Calculated properties

In2TiBr2I4 (C2/m) was studied in PBEsol, where its volume of the conventional unit cell (18 atoms) equals 597.4 Å³ and its volume per atom equals 33.19 Å³. Within MS2, cubic titanium tetrabromide is found to have a unit cell volume of 1607 Å³ and a number of formula units Z of 8. Within PBE+D3(BJ), Sn2ZrS3Se3 (P3m1) is found to have a unit cell volume of 213.4 Å³, a number of formula units Z of 1 and a volume per atom of 23.71 Å³. Within HSE06, TlCu3O2 (P-3m1) is found to have a volume of the conventional unit cell of 107.6 Å³, a number of atoms in the cell of 6 and a volume per atom of 17.94 Å³. GaInO3 (R-3) was studied in SevenNet-0 (machine-learned potential), where its volume of the unit cell (hexagonal axes, Z = 6) equals 347.9 Å³ and its volume per atom equals 11.60 Å³. Within PET-OMat-S (machine-learned potential), AlBN2 (R3m) is found to have a unit cell volume (hexagonal axes, 12 atoms) of 100.0 Å³. BeCdHg4Zn2Te8 (Cm) was studied in PBEsol, where its volume of the conventional unit cell (Z = 2) equals 996.5 Å³ and its volume per atom equals 31.14 Å³. Within PET-OMat-S (machine-learned potential), FeCu4Al5 (C2/m) is found to have a volume of the unit cell (Z = 2) of 275.6 Å³.